Computed values

CaSnRuO6 [No. 163] / HSE / computed energy gap for one spin direction: 1.56 eV
Cs13Rb [R-3] / r²SCAN / cohesive energy: 0.69 eV per atom / calculated density: 1.76 g/cc
NiAgAl4 [No. 123] / DFT-LDA / average DOS within approximately ±0.2 eV of the Fermi level: 0.350 states/eV per atom / isotropic shear modulus μ (Hill approximation): 46.45 GPa / Young's modulus E in the Hill approximation: 122.1 GPa / elastic constant C11: 171.6 GPa / elastic constant C12: 73.65 GPa / elastic constant C13: 87.27 GPa
TiTaSi(101) surface [No. 129], d_slab = 9.6 Å / DFT-LDA / work function: 2.97 eV
Mg3H4O [P3m1], (0001) surface / r²SCAN / surface formation energy: 0.03 J/m^2
rutile vanadium(IV) oxide [No. 136] / BEEF-vdW / minimum optical phonon frequency ω_min at the Γ point (imaginary modes negative): -261.9 cm^-1
sulvanite-type copper vanadium selenide, vanadium on the Cu site, under the most favorable growth conditions for the defect / r2SCAN with HSE06 band edges (remark: further charges may be stable) / formation energy (charge +2, Fermi level at VBM): 0.95 eV / formation energy (charge +1, Fermi level at VBM): 0.52 eV / formation energy (charge 0, Fermi level at VBM): 1.22 eV / formation energy (charge -1, Fermi level at VBM): 2.62 eV
ZrTi2Ni9 [R3m] / r²SCAN / N(E_F): 0.29 per eV per atom
ZrPt5Cu2 [No. 139] / r²SCAN / volume per atom: 14.9 Å3/atom
GdRuCu [No. 74], ruthenium-99 Mössbauer spectra / r²SCAN / δ_IS (Ru, rel. to Ru metal): 0.04 mm/s / quadrupolar coupling constant at the Ru nucleus: -0.35 mm/s / electric field gradient V_zz at Ru: -4.55 ×10²¹ V/m² / EFG asymmetry parameter η at the Ru site: 0.02
Ru2TiCN2 [No. 139] / r²SCAN / calculated density: 8.131 g/cc / mean nearest-neighbour distance: 2.074 Å / lattice parameter a: 3.064 Å / lattice parameter c: 12.62 Å / average distance from the Ru site to its 6 nearest neighbors: 2.139 Å
LaPd2Cu3 [No. 65] / r²SCAN / Cu–Cu nearest-neighbor distance: 2.44 Å / shortest Pd–Cu bond length: 2.60 Å / shortest La–Cu bond length: 3.06 Å
Pr2Ti2O5S2 [No. 139] / r²SCAN / ΔH_f: -3.14 eV per atom
LaMgIn2Al [No. 119] / r²SCAN / ⟨ε_2^inter⟩ (800–2500 nm): 33
CsLaO2 [No. 166] / HSE / computed electronic band gap: 3.91 eV
CeRh3 [Pm-3m] / vdW-DF3-opt2 / total magnetic moment per atom: 0.00 Bohr magnetons per atom
Ni3RhSe4 [No. 215] / r²SCAN / Ni 3d electron count per atom (filled states): 8.7 / normalized first moment of the occupied Ni 3d projected density of states about E_F: -2.15 eV / Rh 4d electron count per atom (filled states): 8.1 / normalized first moment of the occupied Rh 4d projected density of states about E_F: -3.61 eV / Se 4p electron count per atom (filled states): 4.4 / normalized first moment of the occupied Se 4p projected density of states about E_F: -4.29 eV
monoclinic HfO2 [P21/c], Zr on Hf's site / r2SCAN with HSE06 band edges (remark: further charges may be stable) / (0/−1) acceptor level above the valence band: 5.36 eV / (−1/−2) double acceptor level above the valence band: 5.61 eV
ZnAu2(CN)8·8H2O [No. 2], hole-type charge carriers / HSE06+SOC (remark: The holes are so heavy that they may hop rather than move in bands, which the calculation assumes) / Seebeck coefficient α for a doping density of 1e+18/cm³ at 900 K: 721 μV K⁻¹ / Seebeck coefficient α for a doping density of 1e+19/cm³ at 900 K: 523 μV K⁻¹ / Seebeck coefficient α for a doping density of 1e+20/cm³ at 900 K: 323 μV K⁻¹ / Seebeck coefficient α for a doping density of 1e+21/cm³ at 900 K: 106 μV K⁻¹
gadolinium chromate(V) zircon(110) surface, d_slab = 5.1 Å / GGA-PBEsol / mean nearest-neighbour distance: 1.785 Å / slab thickness d between the centres of the outermost atoms: 4.455 Å / smallest interatomic separation: 1.660 Å
MgHgS2 [R3m], at 300 K / r²SCAN / median heat-carrier speed in the most thermally conductive direction: 2.4 km/s / median heat-carrier lifetime in the most thermally conductive direction: 4.0 ps
InSe(0001) [P-6m2]/orthorhombic SrCaSn(100) junction / r2SCAN+rVV10 / work of separation: 0.53 J/m^2 / shortest nearest-neighbour distance across the interface: 3.08 Å / dipole-induced potential shift at the interface: 1.98 eV
Ag7ZnGa2Sn2 [Cmmm] / r²SCAN / mean Bader basin volume V_Bader of Ag: 18.6 Å^3 / mean Bader basin volume V_Bader of Zn: 14.1 Å^3 / mean Bader basin volume V_Bader of Ga: 17.6 Å^3 / mean Bader basin volume V_Bader of Sn: 22.2 Å^3
GeAs4Se7 [No. 164], hole-type charge carriers / HSE06+SOC / Seebeck coefficient α for a doping density of 1e+18/cm³ at 300 K: 591 μV K⁻¹ / Seebeck coefficient α for a doping density of 1e+19/cm³ at 300 K: 393 μV K⁻¹ / Seebeck coefficient α for a doping density of 1e+20/cm³ at 300 K: 201 μV K⁻¹
Y3SbTe2 [No. 164] / r2SCAN+rVV10 / partial DOS of Y 4d states at E_F per eV and Y atom: 0.80 / partial DOS of Sb 5s states at E_F per eV and Sb atom: 0.005 / partial DOS of Sb 5p states at E_F per eV and Sb atom: 0.092 / partial DOS of Te 5s states at E_F per eV and Te atom: 0.007 / partial DOS of Te 5p states at E_F per eV and Te atom: 0.081
SbO(AsO4) [No. 19], Si_Sb defect, under the most favorable growth conditions for the defect / r2SCAN with HSE06 band edges / energy of defect formation with the Fermi level at the gap centre: 2.47 eV
NiMn(PO4)2 [No. 146] / r2SCAN+U / volume magnetization μ_0M: 0.14 T
barium zinc fluoride [No. 140] / r²SCAN / electron band mass: 0.60 m_e
Cu2MgSiSe4 [I-42m] / r²SCAN / computed minimum direct energy gap: 1.24 eV
Sr2ZnPN [No. 11] / r²SCAN / maximum phonon frequency: 638 cm^-1 / frequency of the uppermost LO branch as q → 0: 638 cm^-1 / mean vibrational frequency: 206 cm^-1 / equivalent Debye temperature for the first phonon frequency moment: 396 K / largest gap in the phonon spectrum: 185 cm^-1 / zero-point energy (ZPE): 38.4 meV atom⁻¹
Ti5Ga [No. 65] / SevenNet-0 (machine-learned potential) (remark: doubtful: it relaxed to a cell whose proportions differ from the given one's by over 8%) / volume per atom: 16.7 Å3/atom
RbBr·H2O [No. 51] / r2SCAN+rVV10 / average net Bader charge per Rb atom: 0.86 e / average net Bader charge per O atom: -1.25 e / average net Bader charge per H atom: 0.59 e / average net Bader charge per Br atom: -0.79 e